Computed values

orthorhombic Ho3Cu4Si4 (holmium copper silicide) in #71 by r²SCAN -> Ho 5d PDOS at EF (states/eV/Ho atom) 0.33, Cu 3d PDOS at EF (states/eV/Cu atom) 0.084, Si 3p PDOS at EF (states/eV/Si atom) 0.17
hexagonal Bi3(TeO6)(BO3) in #173, at 600 K by r²SCAN -> lattice thermal conductivity 1.4 W/m·K, κL (isotopically pure) 1.4 W/m·K, lattice contribution to the thermal conductivity with 100 nm grains 1.2 W/m·K, lattice contribution to the thermal diffusivity 0.51 mm²/s, CV per unit volume 2.68 MJ/(m³ K), heat-capacity-weighted relative anharmonic linewidth (% of phonon frequency) 5.5
tetragonal intermetallic BaSr2LaPd in #123 by r²SCAN -> magnitude of the Sr quadrupole coupling constant 69.7 MHz, highest Sr NQR frequency 11.6 MHz, lanthanum electric field gradient (Vzz) -8.77 ×10²¹ V/m², asymmetry parameter η of the La EFG tensor 0.00, magnitude of the La quadrupole coupling constant 43.7 MHz, highest La NQR frequency 9.36 MHz
NbRh2Zn in P4/mmm by r²SCAN -> formation energy per atom -0.49 eV/atom